Calculated properties

At the r2SCAN + SOC level, potassium tetrachloroaurate (P21/c) (remark: The undoped crystal's own electrons and holes change the coefficient by 10 μV/K or more up to 10¹⁸ per cm³ at 900 K, and the second set's often at heavier doping and lower temperature too. Those values hang on the gap, and on giving electrons and holes the same relaxation time. r2SCAN usually makes a gap too narrow. HSE06 gives these bands a gap of 2.59 eV; The holes are so heavy that they may hop rather than move in bands, which the calculation assumes) shows a Seebeck coefficient along the maximum-conductivity direction at zero doping and T = 900 K of -851 μV K⁻¹, a zero-doping Seebeck coefficient at 900 K in the second most conductive principal direction of -612 μV K⁻¹ and a zero-doping Seebeck coefficient at 900 K in the third most conductive principal direction of -506 μV K⁻¹.

At the HISS level, the (11-20) surface plane of ScAu2Zn2Ga (P-3m1) (d_slab = 8.9 Å) (remark: doubtful: it includes the strain energy of another functional's geometry) shows a surface energy per unit area of 1.00 J/m².

According to DFT-r2SCAN, Ca2Pt2In3Ga (Cm) has a shortest Pt–Ga bond length of 2.63 Å, a shortest Pt–In bond length of 2.73 Å and a shortest Ca–Pt bond length of 2.90 Å.

At the r2SCAN+rVV10 level, Cs6HBr5 (C2/m) shows a formation energy relative to the convex hull of 49 meV atom⁻¹, a cohesive energy (E_coh) of 2.92 eV/atom and a mass per unit volume of 3.70 g/cc.

According to r2SCAN+rVV10, PtAu2In2Bi2 (C2/m) has a spectral width of the indefinite-permittivity range of 0.00 eV and an avg. Im ε_inter for λ from 800 to 2500 nm of 51.

According to r2SCAN+rVV10, K2AgPSe4 (Fddd) has a mean K Bader volume of 22.2 Å^3, a mean Ag Bader volume of 24.9 Å^3, a mean P Bader volume of 14.8 Å^3 and a mean Se Bader volume of 36.3 Å^3.

At the DFT (LDA) level, AgBiOSe (P4/nmm) (under biaxial strain of -3% in the (110) plane) shows a frequency of the lowest Γ-point optical mode (negative values denote imaginary frequencies) of 40.92 1/cm.

At the DFT-r2SCAN level, the (11-20) surface plane of YInSn (P3m1) (d_slab = 11.4 Å) shows a D(E) averaged from about 0.2 eV below to about 0.2 eV above EF of 0.592 states/eV per atom.